First-principles data

Ca₄Ta₂O₉ (space group P-3c1) by r2SCAN meta-GGA -> Ca phonon band center 235 cm^-1, Ta phonon band center 178 cm^-1, O phonon band center 432 cm^-1